r²SCAN+U run on CrSnRuO6 (P42nm, no. 102) (remark: may be too low, without LO-TO splitting) finished: phonon cut-off frequency ν_max = 767 cm⁻¹
r²SCAN run on Ga5PAs3Sb (R3m, no. 160), +0.75% uniaxial deformation along [11-20] (remark: doubtful: the gap is so narrow that the bands may be crossed or inverted) finished: calculated lowest direct bandgap = 0.056 eV
r²SCAN+rVV10 with HSE06 band edges run on cubic cadmium telluride (110)/tetragonal scandium vanadate (101) stack finished: hole barrier from CdTe into ScVO4 = 2.58 eV, electron barrier from ScVO4 into CdTe = -0.266 eV
r²SCAN run on KCdPdF6 (Imma) finished: mean atoms-in-molecules (AIM) charge on K = 0.92 e, mean atoms-in-molecules (AIM) charge on Cd = 1.52 e, mean atoms-in-molecules (AIM) charge on Pd = 1.60 e, mean atoms-in-molecules (AIM) charge on F = -0.67 e